First-principles data

Q: What does r2SCAN+U give for MnO (manganese(II) oxide) (No. 29)?
A: The volume of the unit cell (32 atoms) is 433.6 Å³.

Task: estimate the DFT-r2SCAN result for Na2RhSb (No. 216).
Answer: unit cell volume 301.9 Å³, number of formula units Z 4 and volume per atom 18.87 Å³

Task: estimate the DFT-r2SCAN result for LiMg4InSi (No. 123).
Answer: volume of the unit cell (Z = 1) 144.8 Å³

Q: What does DFT-PBEsol give for tetragonal LaC2 (I4/mmm)?
A: The cell volume V (6 atoms) is 98.88 Å³.

Task: estimate the DFT-PBEsol result for NiAs-type PtBi (P63/mmc).
Answer: conventional cell volume (Z = 2) 90.53 Å³

Q: What does PET-MAD-S 1.6 (machine-learned potential) give for BeZn2S2Te (No. 44)?
A: The cell volume V is 246.1 Å³, the number of formula units Z is 2 and the volume per atom is 20.50 Å³.

Task: estimate the r2SCAN+rVV10 result for C7H14AgF3O3S4Si (No. 4).
Answer: unit cell volume 741.8 Å³ and number of formula units Z 2

Task: estimate the PBE+D3(BJ) result for Hg2SeTe (No. 156).
Answer: unit cell volume 130.5 Å³ and number of atoms in the cell 4

Task: estimate the r2SCAN+SOC result for Ta2Ge3 (I4/mmm).
Answer: cell volume V (10 atoms) 163.1 Å³ and volume per atom 16.31 Å³

Task: estimate the DFT (LDA) result for InAl2N3 (No. 156).
Answer: unit cell volume (Z = 1) 70.82 Å³

Task: estimate the DFT-r2SCAN result for Ni3Rh (Pm-3m).
Answer: volume of the unit cell (Z = 1) 46.20 Å³

Task: estimate the DFT-r2SCAN result for Pd4Cu3Al2 (No. 164).
Answer: unit cell volume (9 atoms) 120.3 Å³ and volume per atom 13.37 Å³

Task: estimate the SevenNet-l3i5 (machine-learned potential) result for CeNi2SiGe (No. 107).
Answer: cell volume V 160.8 Å³ and number of atoms in the cell 10

Q: What does r2SCANh give for LaAgOS (lanthanum silver oxysulfide) (No. 129)?
A: The unit cell volume (8 atoms) is 150.6 Å³ and the volume per atom is 18.83 Å³.

Q: What does DFT-r2SCAN give for Ac2Hg3Ga5 (No. 115)?
A: The unit-cell volume is 232.2 Å³ and the number of formula units Z is 1.

Q: What does r2SCAN+U give for Ca2MnTaO6 (No. 11)?
A: The unit cell volume (Z = 2) is 235.8 Å³.

Task: estimate the PET-OMAD-S+D3(BJ) (machine-learned potential) result for HfO2 (hafnium oxide) (No. 137).
Answer: volume of the unit cell 63.97 Å³ and number of formula units Z 2

Q: What does DFT-PBEsol give for MoCr2 (No. 194)?
A: The cell volume V (Z = 4) is 152.8 Å³.

Q: What does DFT (LDA) give for PbSnCTe (No. 160)?
A: The cell volume (hexagonal axes) is 282.1 Å³ and the number of formula units Z is 3.

Task: estimate the DFT-r2SCAN result for Sc5Se5S2 (No. 12).
Answer: unit cell volume 511.9 Å³, number of atoms in the cell 24 and volume per atom 21.33 Å³

Q: What does PET-OMat-S (machine-learned potential) give for Cd2PbSiSb4 (I-42m)?
A: The volume of the conventional unit cell is 552.5 Å³ and the number of formula units Z is 2.

Task: estimate the EAM (force field) result for Ta6AgAl (No. 200).
Answer: unit cell volume 149.4 Å³ and number of atoms in the cell 8

Task: estimate the DFT-r2SCAN result for Rb2HgGeSe4 (I-42m).
Answer: conventional cell volume 482.7 Å³, number of formula units Z 2 and volume per atom 30.17 Å³

Q: What does PET-OMat-S (machine-learned potential) give for Cr4Zn2CN (P-3m1)?
A: The unit cell volume is 89.19 Å³ and the number of atoms in the cell is 8.

Task: estimate the r2SCAN+rVV10 result for BaCu2GeSe4 (No. 152).
Answer: unit-cell volume 589.9 Å³ and number of atoms in the cell 24

Task: estimate the r2SCAN+U result for Ca2MnO3 (No. 164).
Answer: unit cell volume (6 atoms) 76.62 Å³

Task: estimate the DFT-PBEsol result for HfWSi (No. 69).
Answer: unit-cell volume 380.0 Å³, number of atoms in the cell 24 and volume per atom 15.83 Å³

Task: estimate the r2SCAN+rVV10 result for CoPSe (cobalt phosphoselenide) (No. 14).
Answer: cell volume V 176.9 Å³ and number of atoms in the cell 12

Task: estimate the PET-OMat-S (machine-learned potential) result for AuIn3 (No. 12) (remark: doubtful).
Answer: unit cell volume 205.7 Å³ and number of atoms in the cell 8

Task: estimate the DFT-r2SCAN result for NiSO4 (nickel sulfate) (No. 63).
Answer: conventional cell volume (24 atoms) 254.6 Å³

Task: estimate the PET-OMat-S (machine-learned potential) result for InF3 (indium fluoride) (No. 167).
Answer: conventional cell volume (hexagonal axes) 388.4 Å³ and number of formula units Z 6

Q: What does PET-MAD-S 1.6 (machine-learned potential) give for Sc2O3 (R-3c)?
A: The conventional cell volume (hexagonal axes, 30 atoms) is 349.8 Å³.